{"formula": "melt-quenched amorphous (Ta2O5)0.25(BaO)0.387(TiO2)0.212(GeO2)0.15", "xc": "r2SCAN+rVV10", "remark": "a learned potential made the glass", "phonon entropy Sph (T = 300 K) [k_B per atom]": 2.72, "vibrational zero-point energy [meV per atom]": 66.7}
{"formula": "Ga3Rh2Sc", "sg": "Cmcm, no. 63", "xc": "DFT-r2SCAN", "energy above the convex hull [meV per atom]": 97, "atomisation energy per atom [eV/atom]": 4.62, "electronic density of states at the Fermi level N(EF) [per eV per atom]": 0.37, "unrenormalized Sommerfeld coefficient γ0 [mJ/(mol K²)]": 5.22, "density ρ [g/cc]": 7.80}
{"formula": "Cu3Mn4Sc2C3", "sg": "C2/c, no. 15", "xc": "DFT-r2SCAN", "energy above the convex hull [meV per atom]": 72, "atomisation energy per atom [eV/atom]": 4.85, "electronic density of states at the Fermi level N(EF) [per eV per atom]": 0.49, "unrenormalized Sommerfeld coefficient γ0 [mJ/(mol K²)]": 13.9, "density ρ [g/cc]": 6.33}
{"formula": "amorphous Si67N33 at 2.723 g/cm³", "xc": "r2SCAN+rVV10", "remark": "a learned potential made the glass", "phonon entropy Sph (T = 300 K) [k_B per atom]": 1.77, "vibrational zero-point energy [meV per atom]": 86.9}
{"formula": "Sr2CaPt4Ga3", "sg": "P-4m2", "xc": "DFT-r2SCAN", "energy above the convex hull [meV per atom]": 60, "atomisation energy per atom [eV/atom]": 4.60, "electronic density of states at the Fermi level N(EF) [per eV per atom]": 0.49, "unrenormalized Sommerfeld coefficient γ0 [mJ/(mol K²)]": 11.5, "density ρ [g/cc]": 9.46, "formation energy with SOC [eV/atom]": -0.874}
{"formula": "melt-quenched amorphous (SnO2)0.461(In2O3)0.212(SiO2)0.327", "xc": "r2SCAN+rVV10", "remark": "a learned potential made the glass", "phonon entropy Sph (T = 300 K) [k_B per atom]": 2.29, "vibrational zero-point energy [meV per atom]": 76.2}
{"formula": "Cr4LaSe8", "sg": "R-3m, no. 166", "xc": "DFT-r2SCAN", "CV,m at 50 K [J/(mol K)]": 105, "CV,m at 100 K [J/(mol K)]": 216, "CV,m at 200 K [J/(mol K)]": 289, "CV,m at 298 K [J/(mol K)]": 307, "CV,m at 600 K [J/(mol K)]": 320, "CV,m at 1000 K [J/(mol K)]": 322}
{"formula": "cubic Laves phase Mg2Nd", "xc": "DFT-r2SCAN", "energy above the convex hull [meV per atom]": 8, "electronic density of states at the Fermi level N(EF) [per eV per atom]": 0.94, "unrenormalized Sommerfeld coefficient γ0 [mJ/(mol K²)]": 6.66, "density ρ [g/cc]": 3.92}
{"formula": "tetragonal Ni2BaAs2", "sg": "I4/mmm, no. 139", "xc": "DFT-r2SCAN", "CV,m at 50 K [J/(mol K)]": 49.0, "CV,m at 100 K [J/(mol K)]": 87.5, "CV,m at 200 K [J/(mol K)]": 112.5, "CV,m at 298 K [J/(mol K)]": 119.0, "CV,m at 600 K [J/(mol K)]": 123.0, "CV,m at 1000 K [J/(mol K)]": 124.0}
{"formula": "Y3Co3Ni", "sg": "Cmcm", "xc": "DFT-r2SCAN", "energy above the convex hull [meV per atom]": 66, "atomisation energy per atom [eV/atom]": 4.59, "electronic density of states at the Fermi level N(EF) [per eV per atom]": 0.69, "unrenormalized Sommerfeld coefficient γ0 [mJ/(mol K²)]": 11.34, "density ρ [g/cc]": 6.44}
{"formula": "Mn10HfSi2", "sg": "Cmcm, no. 63", "xc": "DFT-r2SCAN", "energy above the convex hull [meV per atom]": 86, "atomisation energy per atom [eV/atom]": 3.86, "electronic density of states at the Fermi level N(EF) [per eV per atom]": 0.58, "unrenormalized Sommerfeld coefficient γ0 [mJ/(mol K²)]": 17.9, "density ρ [g/cc]": 7.24, "formation energy with SOC [eV/atom]": -0.168}
{"formula": "Ir2Sm5", "sg": "C2/c, no. 15", "xc": "DFT-r2SCAN", "remark": "4f levels left out", "electronic density of states at the Fermi level N(EF) [per eV per atom]": 0.95, "unrenormalized Sommerfeld coefficient γ0 [mJ/(mol K²)]": 15.75, "density ρ [g/cc]": 9.74, "electronic density of states N(EF) with SO coupling [per eV per atom]": 0.96}